| crystal | symmetry | method | result |
|---|---|---|---|
| SrGeN2 | #15 | DFT (r2SCAN) | Sr RMS displacement per axis at 298 K 0.091 Å; Ge RMS displacement per axis at 298 K 0.059 Å; N RMS displacement per axis at 298 K 0.078 Å |
| K6InTe4Cl | #186 | r2SCAN+rVV10 | K RMS displacement per axis at 298 K 0.175 Å; In RMS displacement per axis at 298 K 0.130 Å; Te RMS displacement per axis at 298 K 0.158 Å; Cl RMS displacement per axis at 298 K 0.160 Å |
| Cu4NiSi2S7 | P1 | DFT (r2SCAN) | Cu RMS displacement per axis at 298 K 0.116 Å; Ni RMS displacement per axis at 298 K 0.096 Å; Si RMS displacement per axis at 298 K 0.082 Å; S RMS displacement per axis at 298 K 0.087 Å |
| RbMgBO3 | #198 | DFT (r2SCAN) | Rb RMS displacement per axis at 298 K 0.112 Å; Mg RMS displacement per axis at 298 K 0.091 Å; B RMS displacement per axis at 298 K 0.088 Å; O RMS displacement per axis at 298 K 0.103 Å |
| TeSe2 | P21 | r2SCAN+rVV10 | Te RMS displacement per axis at 298 K 0.145 Å; Se RMS displacement per axis at 298 K 0.153 Å |
| MgZnSnO4 | #74 | DFT (r2SCAN) | Mg RMS displacement per axis at 298 K 0.072 Å; Zn RMS displacement per axis at 298 K 0.074 Å; Sn RMS displacement per axis at 298 K 0.058 Å; O RMS displacement per axis at 298 K 0.070 Å |
| Ca2ZnMoO6 | P21/c | DFT (r2SCAN) | Ca RMS displacement per axis at 298 K 0.088 Å; Zn RMS displacement per axis at 298 K 0.080 Å; Mo RMS displacement per axis at 298 K 0.062 Å; O RMS displacement per axis at 298 K 0.085 Å |
| D019 ZrNi3 | - | DFT (r2SCAN) | Zr RMS displacement per axis at 298 K 0.064 Å; Ni RMS displacement per axis at 298 K 0.070 Å |
| EuZn2As2 | P-3m1 | DFT (r2SCAN) | Eu RMS displacement per axis at 298 K 0.092 Å; Zn RMS displacement per axis at 298 K 0.105 Å; As RMS displacement per axis at 298 K 0.086 Å |
| Cs4CdNi3F12 | #166 | r2SCAN+U | Cs RMS displacement per axis at 298 K 0.117 Å; Cd RMS displacement per axis at 298 K 0.084 Å; Ni RMS displacement per axis at 298 K 0.088 Å; F RMS displacement per axis at 298 K 0.118 Å |
| MgMnSiO5 | P-1 | r2SCAN+U | Mg RMS displacement per axis at 298 K 0.112 Å; Mn RMS displacement per axis at 298 K 0.054 Å; Si RMS displacement per axis at 298 K 0.058 Å; O RMS displacement per axis at 298 K 0.073 Å |
| hexagonal GST-225 | #164 | r2SCAN+rVV10 | Ge RMS displacement per axis at 298 K 0.132 Å; Sb RMS displacement per axis at 298 K 0.125 Å; Te RMS displacement per axis at 298 K 0.114 Å |